First-principles data

1. CoSrOSe in #186: r2SCAN+rVV10 unit-cell volume (8 atoms) 157.7 Å³, volume per atom 19.71 Å³
2. barium zirconium niobium oxide Ba2ZrNbO6 in #225: DFT (PBE) volume of the unit cell 581.1 Å³, number of atoms in the cell 40, volume per atom 14.53 Å³
3. VNb2Mn3 in P4/mmm: MS-PBEl cell volume V (Z = 1) 80.22 Å³
4. lithium aluminum oxide LiAlO2 in #194: DFT (PBE) cell volume V 80.07 Å³, number of atoms in the cell 8, volume per atom 10.01 Å³
5. ordered Zn4Al0.5Ga0.5 in #12: HISS volume of the unit cell (20 atoms) 306.8 Å³
6. CaIrO3-type Fe2O3: r2SCAN+U cell volume V (Z = 4) 191.0 Å³
7. potassium iron chromium oxide KFeCr2O8 in #12: SevenNet-l3i5 (machine-learned potential) volume of the unit cell 390.5 Å³, number of atoms in the cell 24, volume per atom 16.27 Å³
8. gadolinium lutetium oxide GdLu3O6 in #146: hybrid DFT (HSE06) volume of the conventional unit cell (hexagonal axes, 30 atoms) 422.7 Å³
9. ZrPd5In4 in P4/mmm: PET-OMat-S (machine-learned potential) volume of the conventional unit cell (Z = 1) 184.0 Å³
10. Pr2ZnGeO6 in R-3: DFT (r2SCAN) unit cell volume (hexagonal axes) 351.9 Å³, number of atoms in the cell 30
11. Hf4GaAlN2 in Amm2: PET-MAD-S 1.6 (machine-learned potential) cell volume V 249.3 Å³, number of atoms in the cell 16, volume per atom 15.58 Å³
12. YAg2GaH8 in I-4: PET-MAD-S 1.6 (machine-learned potential) unit cell volume (24 atoms) 253.1 Å³, volume per atom 10.54 Å³
13. ordered Cs0.5K0.5TlO in #8: MACE-MPA-0 (machine-learned potential) conventional cell volume 329.5 Å³, number of atoms in the cell 12, volume per atom 27.46 Å³
14. GeSnO4 in #5: MACE-MPA-0 (machine-learned potential) unit cell volume 476.7 Å³, number of formula units Z 4, volume per atom 19.86 Å³
15. ordered Cs0.5K0.5HF2 in #97: DFT (r2SCAN) conventional cell volume (16 atoms) 258.6 Å³
16. Rb3Na2Y5O10 in P-1: DFT (r2SCAN) volume of the conventional unit cell 323.4 Å³, number of formula units Z 1